First-principles data

r²SCAN+rVV10 run on Sb2Te3(0001) with a LaInO3(110) overlayer finished: work of separation (WoS) = 0.303 J m-2, shortest distance across the interface = 3.13 angstrom, interfacial dipole energy = -0.427 eV
r²SCAN with HSE06 band edges run on alpha-GaPO4 [P3121], N on O's site, site 6c at 0.13 0.73 0.8 finished: ZPL energy for electron capture by the 0 charge state = 3.37 eV, relaxation energy for electron capture in charge state 0 = 1.42 eV, mean energy of the phonons coupled to electron capture by a center of charge 0 = 88 meV, classical barrier for nonradiative electron capture in the 0 charge state = 0.67 eV, luminescence peak if a centre of charge 0 captures an electron radiatively = 1.95 eV, luminescence band width at 300 K for capture of an electron by the defect with charge 0 = 0.86 eV